Calculated properties

rev-vdW-DF2 gives HfTe (P4/nmm) a cell volume V (4 atoms) of 101.3 Å³.

LDA gives trigonal CaAlSiH (P3m1) a volume of the conventional unit cell of 64.80 Å³ and a number of atoms in the cell of 4.

PET-OMat-S (machine-learned potential) gives rhombohedral Mo5Al2C3 (R-3m) a cell volume V (hexagonal axes, Z = 3) of 384.2 Å³ and a volume per atom of 12.81 Å³.

SOGGA gives Cd8Pb (I4/mmm) a volume of the conventional unit cell (18 atoms) of 392.0 Å³.

r2SCAN+SOC gives Mo2N (Pmmn) a unit cell volume (Z = 2) of 71.73 Å³ and a volume per atom of 11.95 Å³.

r²SCAN gives monoclinic Al2SeSTe (Cc) a cell volume of 546.4 Å³ and a number of formula units Z of 4.

PBEsol predicts that chalcopyrite AgTlSe2 has a unit cell volume (Z = 4) of 454.4 Å³.

r2SCAN+D4 gives Mg2CdZn3Te6 (P3m1) a unit-cell volume (12 atoms) of 371.3 Å³.